Calculated properties

When BaAgPSe3 (space group P21/m) is calculated with r2SCAN, the mean P-site bond distance (CN = 6) is 2.753 Å.